Calculated properties

[PET-OMat-S+D3(BJ) (machine-learned potential)] Sc6InAlN8 (Pmmm): volume of the unit cell = 177.4 Å³, number of formula units Z = 1, volume per atom = 11.09 Å³
[SevenNet-0 (machine-learned potential)] Sb2CrO2Te3 (I4/mmm): conventional cell volume = 354.2 Å³, number of formula units Z = 2, volume per atom = 22.14 Å³
[r2SCAN] Cu6GeWSe8 (F-43m, no. 216): conventional cell volume = 1389 Å³, number of atoms in the cell = 64
[PBEsol] SrPbW2S8 (I-4, no. 82): volume of the conventional unit cell = 597.2 Å³, number of formula units Z = 2, volume per atom = 24.88 Å³
[SevenNet-l3i5 (machine-learned potential)] Ba2ScNbO6 (P4/mmm, no. 123): unit cell volume (Z = 1) = 145.7 Å³
[PBEsol] MnCoF6 (R-3) (remark: not the ground state): conventional cell volume (hexagonal axes, Z = 3) = 289.8 Å³
[WC] HfSiO4 (Cmmm): cell volume = 121.0 Å³, number of atoms in the cell = 12
[PBEsol] Pd5AuSn2 (Amm2, no. 38): unit cell volume (16 atoms) = 257.1 Å³, volume per atom = 16.07 Å³
[r2SCAN] GaSb(PO4)2 (C2, no. 5): conventional cell volume (Z = 2) = 358.3 Å³
[LDA] LiO (P4_2/mmc, no. 131): cell volume = 39.95 Å³, number of atoms in the cell = 4
[r2SCAN] Cs3NaHg2F8 (P-3m1, no. 164): conventional cell volume = 292.3 Å³, number of formula units Z = 1, volume per atom = 20.88 Å³
[PBE] Ta2NbCN2 (Ima2, no. 46): unit cell volume = 282.5 Å³, number of formula units Z = 4
[PBEsol] L12 YIn3: unit cell volume (Z = 1) = 95.18 Å³
[optB88-vdW] PbP (C2/m, no. 12): cell volume (Z = 12) = 634.8 Å³, volume per atom = 26.45 Å³
[r2SCAN+rVV10] C7H5NO5Sr (P-1, no. 2): unit cell volume = 376.2 Å³, number of atoms in the cell = 38
[AM05] Hg2STe (R3m): cell volume (hexagonal axes) = 364.9 Å³, number of formula units Z = 3